{"formula": "substitutional B impurity (Al or Ga site) at the Al₀.₅Ga₀.₅As/GaAs(001) interface", "case": "1.56×10¹⁴ cm⁻²", "xc": "HSE06 hybrid DFT", "E_seg (relative to bulk GaAs) [eV]": 0.00, "E_seg (relative to bulk Al₀.₅Ga₀.₅As) [eV]": -0.04, "partitioning energy (bulk Al₀.₅Ga₀.₅As minus bulk GaAs) [eV]": 0.04, "shift of the VBO and CBO (Al₀.₅Ga₀.₅As − GaAs) [eV]": 0.00}
{"formula": "As_Si at the WSi₂(110)/Si(111) interface", "case": "1.95×10¹⁴ cm⁻²", "xc": "HSE06 hybrid DFT", "remark": "the contact is strongly strained; an idealized interface; the same calculation in r2SCAN failed its lab check", "interfacial segregation energy (Si bulk reference) [eV]": -0.63, "E_seg (relative to bulk WSi₂) [eV]": -1.43, "partitioning energy (bulk WSi₂ minus bulk Si) [eV]": 0.80}
{"formula": "interstitial H at the Al₀.₂₅Ga₀.₇₅As/GaAs(001) interface", "case": "0.78×10¹⁴ cm⁻²", "xc": "r2SCAN meta-GGA", "E_seg (relative to bulk GaAs) [eV]": -0.03, "E_seg (relative to bulk Al₀.₂₅Ga₀.₇₅As) [eV]": 0.00}
{"formula": "Ge in place of Si at the interface of PtSi(110) on Si(111)", "case": "0.65×10¹⁴ per cm²", "xc": "r2SCAN meta-GGA", "remark": "an idealized interface; this method failed its lab check", "interfacial segregation energy (Si bulk reference) [eV]": -0.06, "E_seg (relative to bulk PtSi) [eV]": -0.51, "ΔφBn, doped minus clean interface [eV]": 0.00}